Calculated properties

Formula  Symmetry  Method  Remark  Result
YbGa$_{3}$  P6$_{3}$/mmc  DFT-r2SCAN  -  magnetic moment per formula unit 0.00 μB
TaCoNiTi  F$\bar{4}$3m  BLYP  -  net moment 0.78 μB/formula unit
Ge$_{3}$Se$_{4}$  C2/m  r2SCAN+rVV10  -  net moment per formula unit 0.00 μB
PdNi$_{2}$  P$\bar{3}$m1  DFT-r2SCAN  -  net magnetic moment 1.87 μB/formula unit
EuHgPb  P6$_{3}$mc  DFT-PBEsol  other calculations of this phase find no net moment  total magnetic moment 7.01 μB per formula unit
CuSe$_{2}$O$_{5}$  C2/c  HISS  not the ground state  magnetic moment per formula unit 1.00 μB
YMn3Al4O12  Im-3  vdW-DF-cx+U  not the ground state  magnetic moment 12.0 μB per formula unit
Ba$_{4}$Sr$_{4}$Y$_{4}$Al$_{3}$SiO$_{17}$N$_{2}$F  P1  DFT-r2SCAN  -  total magnetic moment 0.00 μB per formula unit